Compound, Space group, Functional, Remark, Result
FePd8, "I4/mmm, #139", r²SCAN, -, total moment μ_tot 6.3 μB per formula unit
MnCo4, "I4/m, #87", GGA-PBEsol, doubtful; another spin order may be lower, total magnetic moment 2.72 μB/formula unit
LiScFe2O4, "P4/mmm, #123", AM05, another spin order may be lower, magnetic moment 5.71 μB per formula unit
TiNi2Cu, "I4/mmm, #139", r²SCAN, -, net magnetic moment 0.00 μB per formula unit
Bi2RuAlO6, "R-3, #148", HSE, another spin order may be lower, total moment μ_tot 1.0 μB per formula unit
Pd2SbTe2, "P6_3/mmc, #194", r2SCAN+rVV10, -, total moment μ_tot 0.00 μB per formula unit
WCo3PtPd3, "P-4m2, #115", r²SCAN, another spin order may be lower, magnetic moment 3.84 μB/formula unit
Sc5Ga2Al13, P4/m, r²SCAN, -, magnetic moment 0.00 μB per formula unit